Simulation summary

With GGA-PBEsol, we obtain for BaZnSn (P6_3/mmc) a unit cell volume of 182.6 Å³ and a number of formula units Z of 2.

With PBE+rVV10L, we obtain for WC-type NbN (P-6m2) a unit cell volume (2 atoms) of 22.11 Å³.

With r2SCAN+U, we obtain for Sr4Fe2O7 (C2/m) a unit cell volume (Z = 2) of 372.1 Å³.

Calculations on Na2NpVO6 (C2/m) with r²SCAN yield a unit cell volume (20 atoms) of 240.4 Å³.

With r²SCAN, we obtain for Y2HfS5 (Pnma) a unit cell volume of 648.3 Å³, a number of formula units Z of 4 and a volume per atom of 20.26 Å³.

With GGA-PBEsol, we obtain for TiMo2RuN4 (P-3m1) a unit cell volume (8 atoms) of 77.41 Å³.

With r²SCAN, we obtain for PtSi2 (Cmce) a unit cell volume (24 atoms) of 371.3 Å³.

With GGA-PBE, we obtain for Lu5Fe15C4 (P4/mmm) a unit cell volume (24 atoms) of 294.0 Å³.

With HSE, we obtain for Ba2SrCaS4 (P2/m) a unit cell volume of 231.8 Å³ and a number of formula units Z of 1.

With r²SCAN, we obtain for Mg3AlTe4 (P2/m) a unit cell volume (16 atoms) of 539.8 Å³ and a volume per atom of 33.74 Å³.

Calculations on Mg2H3(BH4) (C2) with r²SCAN yield a unit cell volume (Z = 2) of 249.6 Å³.

With r2SCAN+U, we obtain for NiPdO2 (Pmna) a unit cell volume (Z = 2) of 94.08 Å³.